First-principles data

Cr3O(PO4)3 (P2_1/m, monoclinic) | r²SCAN+U | partial DOS of Cr 3d states at E_F per eV and Cr atom 0.55 | partial DOS of P 3p states at E_F per eV and P atom 0.009 | partial DOS of O 2p states at E_F per eV and O atom 0.18
WRhZn (P4/nmm, tetragonal) | DFT-r2SCAN | partial DOS of W 5d states at E_F per eV and W atom 0.45 | partial DOS of Rh 4d states at E_F per eV and Rh atom 0.23 | partial DOS of Zn 3d states at E_F per eV and Zn atom 0.005